DFT results

rhombohedral CuGePS in R3m, no. 160 / HISS / theoretical energy gap 0.95 eV
Rb4NaCuO2Se in P4/mmm / r2SCAN + spin-orbit coupling / r2SCAN gap with SOC 1.19 eV
rhombohedral barium fluosilicate (BaSiF6) in R-3m, no. 166, boron at the silicon position / r2SCAN with HSE06 band edges / E(+/0) - E_VBM 1.05 eV / E_CBM - E(+/0) 9.12 eV / E(0/-) - E_VBM 2.49 eV / E_CBM - E(0/-) 7.68 eV
triclinic aluminium orthovanadate (AlVO4) in P-1, no. 2, erbium at the vanadium position, Wyckoff site 2i, x = 0.2, y = 0.1, z = 0.84 / r2SCAN with HSE06 band edges / number of unpaired spins in the +3 charge state (4f electrons not counted) 1 / number of unpaired spins in the +1 charge state (4f electrons not counted) 1 / number of unpaired spins in the 0 charge state (4f electrons not counted) 0.00 / number of unpaired spins in the -1 charge state (4f electrons not counted) 1 / number of unpaired spins in the -2 charge state (4f electrons not counted) 0.00
cubic BaSnO3 in Pm-3m, Mn on Sn's site / HSE06 / zero-phonon line for hole capture in charge state -1 1.96 eV / Franck–Condon relaxation energy on hole trapping by the -1 charge state 0.94 eV / average vibrational quantum for hole capture by a center of charge -1 66 meV / lower bound to the Huang-Rhys S factor for hole capture at a centre in charge state -1 14.2 / classical barrier for nonradiative hole capture in charge state -1 0.28 eV / peak photon energy emitted if hole capture by the -1 charge state is radiative 1.02 eV
monoclinic disodium tetrafluoroberyllate (Na2BeF4) in P21/c, no. 14 / r2SCAN / magnetic moment 0.00 Bohr magnetons per atom
Pb4RhSb3O13 in R3m / r2SCAN / theoretical direct gap Eg,dir with spin-orbit coupling included 0.24 eV
triclinic Bi4Ta2O11 in P-1, no. 2, mobile electrons / HSE06 + spin-orbit coupling / absolute Seebeck coefficient S(T = 600 K) at doping level N = 1e+18 cm⁻³ -707 uV/K / absolute Seebeck coefficient S(T = 600 K) at doping level N = 1e+19 cm⁻³ -509 uV/K / absolute Seebeck coefficient S(T = 600 K) at doping level N = 1e+20 cm⁻³ -312 uV/K / absolute Seebeck coefficient S(T = 600 K) at doping level N = 1e+21 cm⁻³ -125 uV/K
2H-tungsten(IV) selenide, lattice parameters and atomic positions from r2SCAN+rVV10 / PBE0 / theoretical minimum direct band gap 2.54 eV [experimental value: smallest direct gap 1.78 eV (2H, single crystal, 117 K, A exciton series limit, n = 2 to 5, thickness above 200 nm, exciton absorption series)]
wurtzite GaN in P63mc, B on Ga's site next to interstitial Ga / HSE06 / complex binding energy ((B_Ga–Ga_i)⁺ from B_Ga⁰ + Ga_i⁺, positive means attraction) 3.51 eV / complex binding energy ((B_Ga–Ga_i)⁰ from B_Ga⁰ + Ga_i⁺ + e⁻, positive means attraction) 3.66 eV
monoclinic Ba2RuO2Se2 in C2/m, no. 12, (010) surface plane, film thickness 10.0 Å / HSE12s / surface electron affinity (EA) 2.69 eV
trigonal CsNaTcCl6 in P-31c, no. 163 / r2SCAN+rVV10 / hull distance 74 meV atom⁻¹ / cohesive energy of the solid 3.44 eV/atom / calculated density 2.64 g/cc
TlMg2OsO6 in P-1 / HSE06 / atomic volume 12.0 A^3/atom
hexagonal YCoNi in P-6m2, no. 187 / r2SCAN / CIELAB lightness 81 / a* -1 / b* coordinate in CIELAB colour space -2 / CIE 1976 a,b chroma 2
Ba2AcPuO6 in P21/c / r2SCAN+U / largest sphere-integrated spin magnetisation 2.80 μB / energy of the most stable non-altermagnetic spin configuration with respect to the most stable altermagnetic one -1.6 meV per magnetic atom
Sr2CaPN in P4/mmm, electrons / HSE06 + spin-orbit coupling / absolute Seebeck coefficient S(T = 900 K) at doping level N = 1e+18 cm⁻³ -477 uV/K / absolute Seebeck coefficient S(T = 900 K) at doping level N = 1e+19 cm⁻³ -286 uV/K / absolute Seebeck coefficient S(T = 900 K) at doping level N = 1e+20 cm⁻³ -135 uV/K